Calculated properties

Fe(OH)Cl2·H2O (space group P2_1) | r²SCAN+rVV10 | conventional cell volume (16 atoms): 212.5 Å³
HfRb2I5Cl (space group I4mm) | SevenNet-0 (machine-learned potential) | conventional cell volume (Z = 2): 795.6 Å³ | volume per atom: 44.20 Å³
HgZnCd2Te4 (space group Pm) | PET-OMat-S (machine-learned potential) | conventional cell volume: 277.5 Å³ | number of formula units Z: 1
Cu2PF (space group P1) | r²SCAN+rVV10 | conventional cell volume (Z = 20): 1081 Å³
Tl9ScLu2 (space group P-3m1) | PET-MAD-S 1.6 (machine-learned potential) | conventional cell volume (Z = 1): 304.0 Å³
LiBH4 (space group P31c) | DFT-r2SCAN | conventional cell volume (12 atoms): 98.28 Å³ | volume per atom: 8.190 Å³
Ti2TaSi3C6 (space group P3m1) | DFT-PBEsol | conventional cell volume: 141.0 Å³ | number of atoms in the cell: 12 | volume per atom: 11.75 Å³
Zr2SiN (space group R-3m) | DFT-PBEsol | conventional cell volume (hexagonal axes): 183.5 Å³ | number of atoms in the cell: 12
PtNi (space group Pm-3m) | SevenNet-l3i5 (machine-learned potential) | conventional cell volume (2 atoms): 26.72 Å³
Sc6In2O (space group Fm-3m) | rSCAN | conventional cell volume: 721.0 Å³ | number of formula units Z: 4
CrZn3N4 (space group I-42m) | DFT-r2SCAN | conventional cell volume (16 atoms): 179.8 Å³
GaCuCa2 (space group Fm-3m) | DFT-r2SCAN | conventional cell volume (16 atoms): 371.8 Å³ | volume per atom: 23.24 Å³
HfSi2 (hafnium disilicide) (space group Fm-3m) | MACE-MPA-0 (machine-learned potential) | conventional cell volume: 243.1 Å³ | number of atoms in the cell: 12
brookite titanium dioxide (space group Pbca) | DFT (LDA) | conventional cell volume (24 atoms): 248.8 Å³ | volume per atom: 10.37 Å³
PtTe5 (space group P-3m1) | r²SCAN+rVV10 | conventional cell volume: 171.4 Å³ | number of atoms in the cell: 6 | volume per atom: 28.57 Å³
SnPbSe2 (space group R-3m) | DFT-PBE | conventional cell volume (hexagonal axes, 12 atoms): 345.4 Å³
Sn8AuAg (space group C222) | DFT-r2SCAN | conventional cell volume: 512.6 Å³ | number of formula units Z: 2 | volume per atom: 25.63 Å³
Sc2O3 (scandia) (space group P-3m1) | DFT-r2SCAN | conventional cell volume: 55.41 Å³ | number of formula units Z: 1
Ba2PdCu (space group R3m) | r²SCAN+rVV10 | conventional cell volume (hexagonal axes, Z = 3): 434.3 Å³
RuSeS (space group Pmn21) | DFT-r2SCAN | conventional cell volume: 101.2 Å³ | number of atoms in the cell: 6
CuHo2BaO5 (space group Pnma) | revPBE | conventional cell volume (Z = 4): 510.8 Å³ | volume per atom: 14.19 Å³
HgTlCl3 (space group Pnma) | DFT-r2SCAN | conventional cell volume: 570.6 Å³ | number of atoms in the cell: 20
Sn3Co8Ti4Si (space group R-3m) | DFT-PBEsol | conventional cell volume (hexagonal axes, 48 atoms): 625.6 Å³
Ti3ScN5 (space group C2/m) | DFT-r2SCAN | conventional cell volume (36 atoms): 367.9 Å³